Calculated properties

Formula & Space group & Functional & Energy of mixing ΔE_mix (reference states: SrO and PbO, both in space group Fm-3m) [meV atom⁻¹] \\
\hline
SrPbO2 & P4/mmm & RPA@r2SCAN & -42.70 \\